formula; method; remark; result; measured
cubic Dy2O3(110)/orthorhombic Rb2S3(100) interface; r²SCAN+rVV10 with HSE06 band edges; 4f levels left out; "valence offset (film less substrate) -1.49 eV; conduction offset (film less substrate) 1.60 eV"; -
cubic PbS(100)/orthorhombic Sr2Si(001) interface; r²SCAN+rVV10 with HSE06 band edges; -; "valence offset (film less substrate) -0.626 eV; conduction offset (film less substrate) -0.974 eV"; -
I-42d MgGeAs2(001) on Fd-3m Ge(100), fit 3; r²SCAN+rVV10 with dielectric-dependent hybrid r²SCAN band edges; this method missed its lab check; "valence offset (film less substrate) -0.59 eV; conduction offset (film less substrate) 0.48 eV"; -
orthorhombic Sr2Ge(001)/monoclinic As2Te3(100) interface; r²SCAN+rVV10 with HSE06 band edges; -; "valence offset (film less substrate) 0.54 eV; conduction offset (film less substrate) 0.66 eV"; -
I4mm BaSrTi2O6(110) [perovskite (100)] on Fm-3m BaO(100); r²SCAN+rVV10 with HSE06 band edges; -; "valence offset (film less substrate) -0.253 eV; conduction offset (film less substrate) -0.175 eV"; -
monoclinic InGa3N4(010) [wurtzite (11-20)]/orthorhombic AlGaN2(100) [wurtzite (11-20)] interface; r²SCAN+rVV10 with HSE06 band edges; -; "valence offset (film less substrate) 0.69 eV; conduction offset (film less substrate) -1.51 eV"; -
cubic BP(110)/tetragonal SnO2(100) interface, coincidence cell 3; r²SCAN+rVV10 with HSE06 band edges; -; "valence offset (film less substrate) 2.53 eV; conduction offset (film less substrate) 1.63 eV"; -
orthorhombic SrHfO3(010)/tetragonal BaTiO3(100) interface; r²SCAN+rVV10 with HSE06 band edges; -; "valence offset (film less substrate) -0.433 eV; conduction offset (film less substrate) 2.03 eV"; -
cubic CuI(110)/cubic InP(110) interface; r²SCAN+rVV10 with HSE06 band edges; -; "valence offset (film less substrate) 0.124 eV; conduction offset (film less substrate) 1.30 eV"; -
Fm-3m PbTe(100) on P63mc CdSe(11-20); r²SCAN+rVV10 with HSE06 band edges; -; valence offset (film less substrate) 0.989 eV; -
tetragonal Bi2OS2(001)/tetragonal NdOBr(001) interface; r²SCAN+rVV10 with HSE06 band edges; 4f levels left out; "valence offset (film less substrate) 2.05 eV; conduction offset (film less substrate) -2.50 eV"; -
tetragonal InGaP2(100) [zincblende (110)]/orthorhombic InS(010) interface; r²SCAN+rVV10 with HSE06 band edges; -; "valence offset (film less substrate) 0.16 eV; conduction offset (film less substrate) 0.06 eV"; -
cubic CdSe(110)/cubic InAs(110) interface, coincidence cell 2; r²SCAN+rVV10 with HSE06 band edges; this method missed its lab check; "valence offset (film less substrate) -0.90 eV; conduction offset (film less substrate) 0.20 eV"; -
cubic MgO(100)/tetragonal Ca4As2O(001) interface; r²SCAN+rVV10 with HSE06 band edges; -; "valence offset (film less substrate) -2.90 eV; conduction offset (film less substrate) 1.94 eV"; -
cubic MgO(100)/hexagonal LiNbO2(0001) interface; r²SCAN+rVV10 with HSE06 band edges; -; "valence offset (film less substrate) -3.92 eV; conduction offset (film less substrate) 0.410 eV"; -
tetragonal AgInS2(101)/tetragonal AgAlSe2(101) interface; hybrid DFT (HSE06); not checked against measurements; "valence offset (film less substrate) -0.08 eV; conduction offset (film less substrate) -0.94 eV"; -
rhombohedral GeTe(11-20)/monoclinic ZrS3(001) interface; r²SCAN+rVV10 with HSE06 band edges; -; "valence offset (film less substrate) 1.84 eV; conduction offset (film less substrate) 0.580 eV"; -
tetragonal BaHCl(001)/tetragonal HfO2(001) interface; r²SCAN+rVV10 with HSE06 band edges; -; "valence offset (film less substrate) 2.25 eV; conduction offset (film less substrate) 0.380 eV"; -
orthorhombic Bi2Al4O9(100)/monoclinic Al2O3(100) interface; r²SCAN+rVV10 with HSE06 band edges; -; "valence offset (film less substrate) 2.11 eV; conduction offset (film less substrate) -0.667 eV"; -
tetragonal MnO2(100)/cubic RbF(100) interface; r²SCAN+rVV10 with HSE06 band edges; -; "valence offset (film less substrate) -0.48 eV; conduction offset (film less substrate) -6.45 eV"; -
tetragonal Ba3TiS5(001)/tetragonal Cu2ZnSnSe4(001) interface; r²SCAN+rVV10 with HSE06 band edges; -; "valence offset (film less substrate) -0.163 eV; conduction offset (film less substrate) 1.28 eV"; -
Pmc21 AlInN2(100) [wurtzite (11-20)] on P-4m2 AlInAs2(112) [zincblende (110)]; r²SCAN+rVV10 with HSE06 band edges; -; "valence offset (film less substrate) -1.06 eV; conduction offset (film less substrate) 0.06 eV"; -
cubic GaAs(110)/tetragonal InGaP2(100) [zincblende (110)] interface; hybrid DFT (HSE06); not checked against measurements; "valence offset (film less substrate) 0.37 eV; conduction offset (film less substrate) -0.09 eV"; "the interface of Ga0.5In0.5P with GaAs: valence band offset = 262 meV (GaAs's edge is the higher, film, lattice-matched, from band gap difference of 483 meV minus measured conduction band offset, infrared intersubband absorption); the interface of GaAs with Ga0.5In0.5P: conduction band offset = 0.1 eV (Ga0.5In0.5P's edge is the higher, film, random alloy, type I, approximate, high-pressure photoluminescence)"
cubic CdSe(110)/rhombohedral Ga7Te10(01-12) interface; r²SCAN+rVV10 with HSE06 band edges; -; "valence offset (film less substrate) -0.83 eV; conduction offset (film less substrate) -0.93 eV"; -